DFT results

[DFT-r2SCAN] TaScBiO6 (P42nm, No. 102): free-carrier plasma energy without interband screening = 2.03 eV, smallest eigenvalue of the unscreened plasma frequency tensor = 1.07 eV, lowest bulk plasmon energy = 1.11 eV, energy width of the transparent range above the plasmon = 0.49 eV, total solar absorptance of an opaque surface = 76 %, T_vis of a 10 nm film = 69 %
[DFT-r2SCAN] GaRuNb (P63/mmc, No. 194): free-carrier plasma energy without interband screening = 5.67 eV, smallest eigenvalue of the unscreened plasma frequency tensor = 5.22 eV, lowest bulk plasmon energy = 20.66 eV, −ε_1/ε_2 at 633 nm = 0.08, total solar absorptance of an opaque surface = 35 %, T_vis of a 10 nm film = 15 %
[DFT-r2SCAN] PtNi (P4/nmm, No. 129): free-carrier plasma energy without interband screening = 6.71 eV, smallest eigenvalue of the unscreened plasma frequency tensor = 5.80 eV, lowest bulk plasmon energy = 22.38 eV, −ε_1/ε_2 at 633 nm = 0.90, total solar absorptance of an opaque surface = 25 %, T_vis of a 10 nm film = 22 %
[DFT-r2SCAN] Zn5GaAl2 (Pbam): free-carrier plasma energy without interband screening = 10.98 eV, smallest eigenvalue of the unscreened plasma frequency tensor = 10.46 eV, lowest bulk plasmon energy = 13.69 eV, −ε_1/ε_2 at 633 nm = 1.1, total solar absorptance of an opaque surface = 11 %, T_vis of a 10 nm film = 12 %
[DFT-r2SCAN] InZnZr4 (C2/m, No. 12): free-carrier plasma energy without interband screening = 3.35 eV, smallest eigenvalue of the unscreened plasma frequency tensor = 2.50 eV, lowest bulk plasmon energy = 15.34 eV, total solar absorptance of an opaque surface = 42 %, T_vis of a 10 nm film = 24 %, hyperbolic window width = 0.00 eV
[DFT-r2SCAN] Hf3Pd2Al7 (R-3m): free-carrier plasma energy without interband screening = 3.30 eV, smallest eigenvalue of the unscreened plasma frequency tensor = 3.09 eV, lowest bulk plasmon energy = 17.03 eV, total solar absorptance of an opaque surface = 45 %, T_vis of a 10 nm film = 18 %, hyperbolic window width = 0.00 eV
[DFT-r2SCAN] SrZn2Al (Cmcm): free-carrier plasma energy without interband screening = 4.41 eV, smallest eigenvalue of the unscreened plasma frequency tensor = 3.64 eV, lowest bulk plasmon energy = 11.07 eV, −ε_1/ε_2 at 633 nm = 0.09, total solar absorptance of an opaque surface = 41 %, T_vis of a 10 nm film = 22 %
[DFT-r2SCAN] Al5Zn3Ca2 (P-4m2, No. 115): free-carrier plasma energy without interband screening = 4.83 eV, smallest eigenvalue of the unscreened plasma frequency tensor = 2.62 eV, lowest bulk plasmon energy = 13.24 eV, −ε_1/ε_2 at 633 nm = 0.09, total solar absorptance of an opaque surface = 37 %, T_vis of a 10 nm film = 16 %
[DFT-r2SCAN] Sr2Pd5Si3 (Ibam): free-carrier plasma energy without interband screening = 3.14 eV, smallest eigenvalue of the unscreened plasma frequency tensor = 2.37 eV, lowest bulk plasmon energy = 12.27 eV, −ε_1/ε_2 at 633 nm = 0.88, total solar absorptance of an opaque surface = 36 %, T_vis of a 10 nm film = 41 %
[DFT-r2SCAN] Zn4AuZr (P6/mmm, No. 191): free-carrier plasma energy without interband screening = 5.37 eV, smallest eigenvalue of the unscreened plasma frequency tensor = 4.75 eV, lowest bulk plasmon energy = 14.47 eV, −ε_1/ε_2 at 633 nm = 0.15, total solar absorptance of an opaque surface = 42 %, T_vis of a 10 nm film = 31 %
[DFT-r2SCAN] Au2YSi (Pnma, No. 62): free-carrier plasma energy without interband screening = 3.65 eV, smallest eigenvalue of the unscreened plasma frequency tensor = 3.09 eV, lowest bulk plasmon energy = 13.39 eV, total solar absorptance of an opaque surface = 47 %, T_vis of a 10 nm film = 21 %, hyperbolic window width = 0.00 eV
[DFT-r2SCAN] PtCoTi2 (P4/mmm, No. 123): free-carrier plasma energy without interband screening = 3.74 eV, smallest eigenvalue of the unscreened plasma frequency tensor = 2.32 eV, lowest bulk plasmon energy = 13.61 eV, −ε_1/ε_2 at 633 nm = 0.00, total solar absorptance of an opaque surface = 41 %, T_vis of a 10 nm film = 25 %
[DFT-r2SCAN] Al3Ga4Mg (Pmma, No. 51): free-carrier plasma energy without interband screening = 8.93 eV, smallest eigenvalue of the unscreened plasma frequency tensor = 8.30 eV, lowest bulk plasmon energy = 14.31 eV, −ε_1/ε_2 at 633 nm = 2.7, total solar absorptance of an opaque surface = 8 %, T_vis of a 10 nm film = 8 %
[DFT-r2SCAN] AuNiSr2 (Amm2, No. 38): free-carrier plasma energy without interband screening = 3.56 eV, smallest eigenvalue of the unscreened plasma frequency tensor = 2.47 eV, lowest bulk plasmon energy = 5.00 eV, energy width of the transparent range above the plasmon = 0.00 eV, −ε_1/ε_2 at 633 nm = 0.07, total solar absorptance of an opaque surface = 46 %
[r2SCAN+rVV10] AgSb2TeSe3 (R-3m, No. 166): free-carrier plasma energy without interband screening = 1.88 eV, lowest bulk plasmon energy = 15.36 eV, total solar absorptance of an opaque surface = 59 %, T_vis of a 10 nm film = 24 %, hyperbolic window width = 0.02 eV, interband ε_2 averaged over 800–2500 nm = 3.8
[DFT-r2SCAN] AgSeS (P2/m, No. 10): free-carrier plasma energy without interband screening = 4.54 eV, smallest eigenvalue of the unscreened plasma frequency tensor = 4.09 eV, lowest bulk plasmon energy = 1.94 eV, energy width of the transparent range above the plasmon = 0.00 eV, total solar absorptance of an opaque surface = 51 %, T_vis of a 10 nm film = 81 %
[DFT-r2SCAN] Ga4Ir3Ru (Pmmm, No. 47): free-carrier plasma energy without interband screening = 5.58 eV, smallest eigenvalue of the unscreened plasma frequency tensor = 5.44 eV, lowest bulk plasmon energy = 19.79 eV, total solar absorptance of an opaque surface = 46 %, T_vis of a 10 nm film = 30 %, hyperbolic window width = 0.00 eV
[DFT-r2SCAN] LaCu2Al2 (I4/mmm): free-carrier plasma energy without interband screening = 5.26 eV, smallest eigenvalue of the unscreened plasma frequency tensor = 5.14 eV, lowest bulk plasmon energy = 13.03 eV, −ε_1/ε_2 at 633 nm = 0.41, total solar absorptance of an opaque surface = 38 %, T_vis of a 10 nm film = 37 %
[DFT-r2SCAN] Ir2AgGa2 (P4/mbm): free-carrier plasma energy without interband screening = 4.74 eV, smallest eigenvalue of the unscreened plasma frequency tensor = 4.64 eV, lowest bulk plasmon energy = 14.46 eV, −ε_1/ε_2 at 633 nm = 0.34, total solar absorptance of an opaque surface = 42 %, T_vis of a 10 nm film = 33 %
[DFT-r2SCAN] Ba4RhO6 (I4/mmm): free-carrier plasma energy without interband screening = 1.98 eV, smallest eigenvalue of the unscreened plasma frequency tensor = 0.04 eV, lowest bulk plasmon energy = 1.01 eV, interband absorption edge = 1.45 eV, energy width of the transparent range above the plasmon = 0.44 eV, total solar absorptance of an opaque surface = 80 %
[DFT-r2SCAN] LaZrAs2 (R-3m): free-carrier plasma energy without interband screening = 4.24 eV, smallest eigenvalue of the unscreened plasma frequency tensor = 4.07 eV, lowest bulk plasmon energy = 11.44 eV, total solar absorptance of an opaque surface = 58 %, T_vis of a 10 nm film = 37 %, hyperbolic window width = 0.00 eV